First-principles data

* hexagonal PtLi (P-6m2, #187): r2SCAN electron-phonon resistivity at 300 K 4.2 uOhm cm
* tetragonal Pb₂SnS₂Se (I4/mmm, #139): PET-OMAD-S (machine-learned potential) lowest optical phonon frequency at Γ (imaginary shown as negative) 29.92 1/cm
* rhombohedral SnGaAsS (R3m, #160): PBE crystallographic density Dx 4.80 g/cm³, ΔE vs. competing phases 98 meV per atom, crystal binding energy relative to isolated atoms 3.26 eV atom⁻¹
* AlB2-type TaB₂, at a pressure of 8 GPa: r2SCAN electron-phonon resistivity at 300 K 9.5 uOhm cm; vs expt.: TaB2 (P6/mmm) at ambient pressure: resistivity = 14 μΩ cm (298 K, probably sintered sample)